DFT results

Ga4ZnPt3Sr2 in P-4m2 was studied in DFT (r2SCAN), where its PDOS(E_F) of strontium 4d orbitals per eV per atom of Sr equals 0.47, its PDOS(E_F) of platinum 5d orbitals per eV per atom of Pt equals 0.28, its PDOS(E_F) of zinc 3d orbitals per eV per atom of Zn equals 0.014, its PDOS(E_F) of gallium 4s orbitals per eV per atom of Ga equals 0.062 and its PDOS(E_F) of gallium 4p orbitals per eV per atom of Ga equals 0.53.
La2Ir3PdAs4 in P-4m2 was studied in DFT (r2SCAN), where its PDOS(E_F) of lanthanum 5d orbitals per eV per atom of La equals 0.49, its PDOS(E_F) of lanthanum 4f orbitals per eV per atom of La equals 0.11, its PDOS(E_F) of iridium 5d orbitals per eV per atom of Ir equals 0.57, its PDOS(E_F) of palladium 4d orbitals per eV per atom of Pd equals 0.40, its PDOS(E_F) of arsenic 4s orbitals per eV per atom of As equals 0.045 and its PDOS(E_F) of arsenic 4p orbitals per eV per atom of As equals 0.29.
Pd4Hf3As4 in Pm was studied in DFT (r2SCAN), where its PDOS(E_F) of hafnium 5d orbitals per eV per atom of Hf equals 0.14, its PDOS(E_F) of palladium 4d orbitals per eV per atom of Pd equals 0.051, its PDOS(E_F) of arsenic 4s orbitals per eV per atom of As equals 0.004 and its PDOS(E_F) of arsenic 4p orbitals per eV per atom of As equals 0.051.
Y2PtAuGa4 in Amm2 was studied in DFT (r2SCAN), where its PDOS(E_F) of yttrium 4d orbitals per eV per atom of Y equals 0.43, its PDOS(E_F) of platinum 5d orbitals per eV per atom of Pt equals 0.13, its PDOS(E_F) of gold 5d orbitals per eV per atom of Au equals 0.063, its PDOS(E_F) of gallium 4s orbitals per eV per atom of Ga equals 0.018 and its PDOS(E_F) of gallium 4p orbitals per eV per atom of Ga equals 0.15.
Within DFT (r2SCAN), Pt2Sr2Si in C2/c is found to have a PDOS(E_F) of strontium 4d orbitals per eV per atom of Sr of 0.34, a PDOS(E_F) of platinum 5d orbitals per eV per atom of Pt of 0.19 and a PDOS(E_F) of silicon 3p orbitals per eV per atom of Si of 0.54.
Within DFT (r2SCAN), HfTa5B4 in P4/m is found to have a PDOS(E_F) of hafnium 5d orbitals per eV per atom of Hf of 0.53, a PDOS(E_F) of tantalum 5d orbitals per eV per atom of Ta of 0.43 and a PDOS(E_F) of boron 2p orbitals per eV per atom of B of 0.090.
Within DFT (r2SCAN), BaIr2AsP in I4mm is found to have a PDOS(E_F) of barium 5d orbitals per eV per atom of Ba of 0.71, a PDOS(E_F) of iridium 5d orbitals per eV per atom of Ir of 0.40, a PDOS(E_F) of arsenic 4s orbitals per eV per atom of As of 0.045, a PDOS(E_F) of arsenic 4p orbitals per eV per atom of As of 0.38 and a PDOS(E_F) of phosphorus 3p orbitals per eV per atom of P of 0.28.
Ga5Au3Sr in Cmcm was studied in DFT (r2SCAN), where its PDOS(E_F) of strontium 4d orbitals per eV per atom of Sr equals 0.30, its PDOS(E_F) of gold 5d orbitals per eV per atom of Au equals 0.074, its PDOS(E_F) of gallium 4s orbitals per eV per atom of Ga equals 0.058 and its PDOS(E_F) of gallium 4p orbitals per eV per atom of Ga equals 0.25.